Simulation summary

Pt3Rh5 (Cmmm, #65) by r2SCAN -> ΔE_f -0.02 eV atom⁻¹
CoRhMo2 (P4/mmm, #123) by r2SCAN+rVV10 -> ΔE_f 0.00 eV atom⁻¹
CuBaGe2 (R-3m, #166) by MS2 -> ΔE_f -0.39 eV atom⁻¹
SnZrNiO6 (P2_1/c, #14) by r2SCAN+U+rVV10 -> ΔE_f -2.12 eV atom⁻¹
PdRaF6 (R-3m, #166) by r2SCAN -> ΔE_f -2.60 eV atom⁻¹
B3GaSb4 (P3m1) by SevenNet-0 (machine-learned potential) -> ΔE_f 0.31 eV atom⁻¹
CaAg2Rb2Br6 (C2/m, #12) by r2SCAN+rVV10 -> ΔE_f -1.46 eV atom⁻¹
Ga5As3Sb2 (R3m, #160) by PET-OMAD-S (machine-learned potential) -> ΔE_f -0.21 eV atom⁻¹
Al2Os2LaB (P4/mmm, #123) by BLYP -> ΔE_f -0.61 eV atom⁻¹
C6H12Ga4O18P6 (P-1, #2) by r2SCAN+rVV10 -> ΔE_f -1.44 eV atom⁻¹
PdMg3 (Pmmn, #59) by r2SCAN -> ΔE_f -0.37 eV atom⁻¹
Cd2Rb2SbP (P-6m2, #187) by r2SCAN+rVV10 -> ΔE_f -0.43 eV atom⁻¹
V3Pd6Zn2Cd (Cmmm) by HSE06 -> ΔE_f -0.40 eV atom⁻¹
Ga5IrSr (P4/mmm, #123) by r2SCAN -> ΔE_f -0.40 eV atom⁻¹
Cr2V5Nb5 (Pmmm, #47), 1/1 superlattice by PBEsol -> ΔE_f 0.08 eV atom⁻¹
Nb5Si4 (P4_12_12, #92) by r2SCAN -> ΔE_f -0.65 eV atom⁻¹
GeSiTe3 (R3m, #160) by r2SCAN+rVV10 -> ΔE_f 0.00 eV atom⁻¹
CdMgSTe (R3m, #160) by MS1 -> ΔE_f -0.84 eV atom⁻¹
Sb3AsTe3 (R-3m) by r2SCAN+rVV10 -> ΔE_f -0.07 eV atom⁻¹
Al5Rh4Ru (P4/mmm, #123) by PBEsol -> ΔE_f -1.02 eV atom⁻¹
Cd3Ir4Fe (P4/mmm, #123) by PBEsol -> ΔE_f 0.32 eV atom⁻¹
CuPd2F6 (P42/mnm) by r2SCAN -> ΔE_f -1.53 eV atom⁻¹
Cs3KO6 (R-3c, #167) by r2SCAN -> ΔE_f -1.00 eV atom⁻¹
Pt5Ga2 (Pnma) by r2SCAN -> ΔE_f -0.50 eV atom⁻¹
Ti2Nb4Ni9 (C2/m) by PBEsol -> ΔE_f -0.21 eV atom⁻¹
AlNiY (P-62m, #189) by LDA -> ΔE_f -0.63 eV atom⁻¹
VRb6P4 (P6_3mc, #186) by r2SCAN+rVV10 -> ΔE_f -0.49 eV atom⁻¹
ZnCdTl2Br6 (P1, #1) by r2SCAN+rVV10 -> ΔE_f -0.96 eV atom⁻¹
OsLaSi3 (I4mm, #107) by r2SCAN -> ΔE_f -0.67 eV atom⁻¹
Mn2TiTe6 (C2/m, #12) by r2SCAN+rVV10 (remark: doubtful: it includes the strain energy of another functional's geometry) -> ΔE_f -0.50 eV atom⁻¹
Ba3Ca2Au4 (C2/m) by r2SCAN -> ΔE_f -0.69 eV atom⁻¹
TexSe1−xO3 (x = 0.875) (R-3c, #167), configurationally random alloy by r2SCAN -> ΔE_f -0.83 eV atom⁻¹